Computed values

Formula  Symmetry  Theory  Result
Ta4NbRu  Cmmm  r2SCAN  average Ta Bader charge 0.34 e; average Nb Bader charge 0.12 e; average Ru Bader charge -1.48 e
La4Cu3Si  Pmm2  r2SCAN  average La Bader charge 1.12 e; average Cu Bader charge -1.03 e; average Si Bader charge -1.40 e
K2UTaO6  Fm-3m  r²SCAN+U  average K Bader charge 0.84 e; average U Bader charge 2.86 e; average Ta Bader charge 3.04 e; average O Bader charge -1.26 e
BiIn2Se4I  Pnma  r²SCAN+rVV10  average Bi Bader charge 1.13 e; average In Bader charge 1.17 e; average Se Bader charge -0.77 e; average I Bader charge -0.42 e